DFT results

Task: estimate the DFT (r2SCAN) result for Mo2W3V2 (space group C2/m).
Answer: states at Fermi level with spin-orbit coupling 0.47 per eV per atom

Task: estimate the DFT (r2SCAN) result for Sc2HfZnN (space group P4/mmm).
Answer: states at Fermi level with spin-orbit coupling 0.37 per eV per atom and cohesive energy with spin-orbit coupling 5.08 eV/atom